## LiEr2(SO4)2F3 in Pbcn
r²SCAN results
hole effective mass along c: 11 mₑ
hole mass along the b-axis: 22 mₑ
a-axis hole effective mass: 39 mₑ

## radium strontium bromide RaSrBr₄ in R-3m
r²SCAN+rVV10 results
in-plane (ab) hole effective mass: 1.2 mₑ
hole effective mass along c: 1.3 mₑ

## C₄H₁₀O₃S in P2₁/c
r²SCAN+rVV10 results
hole mass along the b-axis: 4.2 mₑ
hole mass 16° off the a-axis: 19 mₑ

## rubidium gold bromide Rb₆AuBr₅ in C2/m
r²SCAN+rVV10 results
m_h* (7° from c*): 9.9 mₑ
hole mass 7° off the a-axis: 15 mₑ
hole mass along the b-axis: 16 mₑ

## Na4Mn2(P2O7)F6 in P2/c
r²SCAN+U results
hole mass along the b-axis: 20 mₑ
a-axis hole effective mass: 24 mₑ

## potassium tin arsenide K₅SnAs₃ in P2₁/c
r²SCAN+rVV10 results
hole mass along the b-axis: 1.5 mₑ
effective hole mass along a direction tilted 16° from the normal to the b–c plane: 7.0 mₑ
m* of holes at 16° from the c-axis: 8.8 mₑ

## Sm2CoMnO6 in P21/c
r²SCAN+U results
m_h* (8° from c*): 2.0 mₑ
hole mass along the b-axis: 2.9 mₑ
hole mass 8° off the a-axis: 3.2 mₑ

## C₄H₁₂FeN₁₀S₄ in P-1
r²SCAN+rVV10 results
effective hole mass along a direction tilted 26° from the normal to the b–c plane: 3.8 mₑ
hole effective mass m_h* at 10° to the [110] axis: 11 mₑ
m* of holes at 7° from the c-axis: 25 mₑ

## Mg3Se2S in Cc
r²SCAN+rVV10 results
m_h* (4° from c*): 0.83 mₑ
hole mass 4° off the a-axis: 2.2 mₑ
hole mass along the b-axis: 3.3 mₑ

## melilite-type distrontium zinc disilicate
r²SCAN results
in-plane (ab) hole effective mass: 3.6 mₑ
hole effective mass along c: 1.9 mₑ

## C15H22O2 in P21
r²SCAN+rVV10 results
hole mass along the b-axis: 4.8 mₑ

## silver copper mercury fluoride AgCuHg₂F₈ in P-1
r²SCAN results
m* of holes at 12° from the c-axis: 3.4 mₑ
effective hole mass along a direction tilted 12° from the normal to the b–c plane: 10 mₑ
m_h* (4° from b): 48 mₑ

## cerium indium telluride CeInTe₂ in R-3m
r²SCAN+rVV10 results
in-plane (ab) hole effective mass: 0.39 mₑ
hole effective mass along c: 0.28 mₑ

## antimonic oxide in Cmmm
r²SCAN results
hole effective mass along c: 0.92 mₑ
a-axis hole effective mass: 4.6 mₑ
hole mass along the b-axis: 18 mₑ

## BiBaO₂F in P2₁/m
r²SCAN results
hole mass 11° off the a-axis: 1.3 mₑ
hole mass along the b-axis: 1.7 mₑ
m_h* (11° from c*): 2.6 mₑ

## SrCuHF₆ in P-1
r²SCAN results
m_h* (7° from b): 5.5 mₑ
hole mass 8° off the a-axis: 8.0 mₑ
m_h* (3° from c*): 43 mₑ